First-principles data

At the PBEsol+D3 level, calcite (CaCO3) shows a cell volume V (hexagonal axes, Z = 6) of 359.9 Å³ and a volume per atom of 12.00 Å³.
According to MACE-MPA-0 (machine-learned potential), w-BN (space group P63mc) has a cell volume V of 23.41 Å³ and a number of atoms in the cell of 4.
At the HSE06 level, LiLu2NbO6 (space group P21/c) shows a cell volume V of 233.9 Å³ and a number of atoms in the cell of 20.
At the r2SCAN level, YBiO4 (space group C2/c) shows a cell volume V of 316.6 Å³ and a number of atoms in the cell of 24.
At the r2SCAN+U level, CrO2 (space group Cmcm) shows a cell volume V of 267.4 Å³ and a number of atoms in the cell of 24.
According to PBEsol, ZrGeSi2O8 (space group P2/m) has a cell volume V of 114.2 Å³ and a number of formula units Z of 1.
According to r2SCAN+U, KTi2F7 (space group I4/mmm) has a cell volume V (Z = 2) of 254.6 Å³ and a volume per atom of 12.73 Å³.
At the PBEsol level, Ba2Ge2C3 (space group C2/m) shows a cell volume V (Z = 12) of 1860 Å³ and a volume per atom of 22.14 Å³.
At the SevenNet-0+D3(BJ) (machine-learned potential) level, GeSnO4 (space group Cmmm) shows a cell volume V (12 atoms) of 131.7 Å³ and a volume per atom of 10.97 Å³.
According to HSE06, Sc3Al2AgSe8 (space group R3m) has a cell volume V (hexagonal axes, Z = 3) of 1003 Å³.
According to PET-OMat-S (machine-learned potential), Pr2O2Te (space group I4/mmm) has a cell volume V of 219.9 Å³ and a number of formula units Z of 2.
According to r2SCAN, Ni15ZnSn4 (space group P4/mmm) has a cell volume V of 245.0 Å³, a number of formula units Z of 1 and a volume per atom of 12.25 Å³.